Sn2MnTe4 (C2/m, No. 12) by GGA-PBEsol → cell volume (Z = 2) 404.4 Å³
NaLiS (P4_2/mmc, No. 131) by PET-MAD-S 1.6 (machine-learned potential) → cell volume 117.6 Å³, number of atoms in the cell 6
CsPbF3 (Amm2, No. 38) by SevenNet-0 (machine-learned potential) → cell volume 462.3 Å³, number of formula units Z 4, volume per atom 23.12 Å³
L12 Ni3Fe (Pm-3m, No. 221) by GGA-PBEsol → cell volume (Z = 1) 42.39 Å³
YScIr6B (F-43m) by HSE → cell volume (36 atoms) 526.3 Å³, volume per atom 14.62 Å³
HfAlCN (P3m1) by r²SCAN → cell volume 88.47 Å³, number of formula units Z 2
AlSi31 (I-43m) by r²SCAN → cell volume (64 atoms) 1302 Å³
AgCd2GaTe4 (Cm, No. 8) by r2SCAN+rVV10 → cell volume 518.6 Å³, number of atoms in the cell 16, volume per atom 32.41 Å³
hexagonal Y2O3 (P-3m1, No. 164) by PET-MAD-S 1.6 (machine-learned potential) → cell volume (5 atoms) 67.94 Å³, volume per atom 13.59 Å³
MgGeZn2O4 (Pmm2, No. 25) by GGA-PBEsol → cell volume 106.9 Å³, number of atoms in the cell 8
BeHgZn3Te5 (Imm2, No. 44) by r²SCAN → cell volume (Z = 2) 572.7 Å³
Ta4VB6 (P2/m) by r²SCAN → cell volume 114.0 Å³, number of formula units Z 1
ordered Nb0.5Ta0.5C (P3m1, No. 156) by r²SCAN → cell volume (16 atoms) 224.3 Å³
HfTiTe4 (Cmmm, No. 65) by GGA-PBEsol → cell volume 349.7 Å³, number of formula units Z 2, volume per atom 29.14 Å³
hcp Ta (P6_3/mmc, No. 194) by MACE-MPA-0 (machine-learned potential) → cell volume (2 atoms) 37.12 Å³
LaPdCuZn (R3m, No. 160) by r2SCAN+D3(BJ)-ATM+SOC → cell volume (hexagonal axes, 12 atoms) 237.1 Å³